First-principles data

Crystal	Space group	Functional	Unit-cell volume (Z = 2) [Å³]
monoclinic Sr₅N₂SeS	Cm	HSE06	465.6